{"formula": "ZrMoGe", "sg": "Pnma", "case": "(001) surface, 8.3 Å film", "xc": "HSE12s", "remark": "doubtful: it includes the strain energy of another functional's geometry", "surface energy σ [J/m2]": 2.49}
{"formula": "Sc2Ru3Sn5", "sg": "I-43m", "xc": "r2SCAN", "unscreened Drude plasma frequency ħω_p [eV]": 2.62, "lowest-energy plasmon [eV]": 15.25, "percentage of solar radiation absorbed by an opaque slab [%]": 52, "daylight transmittance of a 10 nm film [%]": 19, "mean imaginary part of the interband dielectric function from 800 to 2500 nm": 14}
{"formula": "TiK3Br6", "sg": "P21/c, No. 14", "xc": "r²SCAN+U+rVV10", "first-neighbor distance r(Ti–Br) [Å]": 2.58, "first-neighbor distance r(K–Br) [Å]": 3.15}
{"formula": "Ba2TiVS6", "sg": "C2/m", "xc": "r2SCAN", "energy above the convex hull [meV atom⁻¹]": 55, "E_coh per atom [eV/atom]": 4.87, "density [g/cm³]": 4.14}
{"formula": "In5TlS7", "sg": "P21/m, No. 11", "xc": "r²SCAN with spin–orbit coupling", "valence-band spin splitting [meV]": 0.00, "spin-splitting coefficient αVB [eV Å]": 0.00, "conduction-electron spin splitting [meV]": 0.00, "spin-splitting parameter α of the conduction band [eV Å]": 0.00}
{"formula": "Ca2RhIn6", "sg": "P-3m1", "xc": "r2SCAN", "Vzz(In) [×10²¹ V/m²]": -7.28, "quadrupole asymmetry parameter for indium": 0.13, "size of the In NMR quadrupolar coupling CQ [MHz]": 136, "highest In NQR frequency [MHz]": 22.6}
{"formula": "SrBiO2I", "sg": "Cmcm", "xc": "r2SCAN", "highest polar longitudinal optical phonon frequency [cm⁻¹]": 563}
{"formula": "cubic GaP(110) on top of cubic LaAlO3(110)", "xc": "r²SCAN+rVV10", "interface separation energy [J/m2]": 1.57, "minimum atom–atom distance between film and substrate [Å]": 1.96, "interface dipole (ID) [eV]": 1.70}
{"formula": "SrAgSbS3", "sg": "P21/m", "xc": "r2SCAN", "electron density-of-states effective mass [m_e]": 0.74, "Nc at 300 K [per cm³]": 1.6e+19, "CB1–CB2 separation [eV]": 0.69, "effective mass of a hole (m*h) [m_e]": 1.6, "hole DOS effective mass [m_e]": 3.6, "effective density of states in the valence band at 300 K [per cm³]": 1.7e+20}
{"formula": "C13H10BrN3", "sg": "P21", "xc": "r²SCAN+rVV10 shifted to the HSE06 gap", "refractive index at 589 nm in a direction 6° from the a axis": 1.66, "RI at 589 nm (along b)": 2.12, "n(589 nm) nearly ⊥ ab": 2.14}
{"formula": "Cr4V3", "sg": "R-3, No. 148", "case": "tantalum atom occupying a vanadium lattice site, on 1 of 12 sublattice sites", "xc": "r²SCAN+SOC", "remark": "doubtful: it includes the strain energy of another functional's geometry", "ΔE_sub [eV]": 0.47}
{"formula": "Sr3SeS2", "sg": "P-3m1, No. 164", "xc": "r²SCAN+rVV10", "rms displacement of Sr along c at 298 K [Å]": 0.092, "rms thermal displacement of Sr atoms normal to the c axis at 298 K [Å]": 0.092, "rms displacement of Se along c at 298 K [Å]": 0.092, "rms thermal displacement of Se atoms normal to the c axis at 298 K [Å]": 0.093, "rms displacement of S along c at 298 K [Å]": 0.094, "rms thermal displacement of S atoms normal to the c axis at 298 K [Å]": 0.093}